{"compound": "Mg₄In₂N", "space_group": "I4₁/amd", "system": "temperature: 300", "method": "PET-OMAD, anharmonic (SCPH), at 300 K, on a structure that the potential relaxed and DFT didn't", "mean atomic volume at 300 K by SCPH with a machine-learned force field (MLFF) [Å3/atom]": 18.40, "S_vib (300 K, SCPH, MLIP) [J/(mol K)]": 213.5}
{"compound": "Ti₃BeB₅", "space_group": "Amm2", "system": "temperature: 300", "method": "PET-OMAD, anharmonic (SCPH), at 300 K, on a structure that the potential relaxed and DFT didn't", "mean atomic volume at 300 K by SCPH with a machine-learned force field (MLFF) [Å3/atom]": 8.85, "S_vib (300 K, SCPH, MLIP) [J/(mol K)]": 90.9}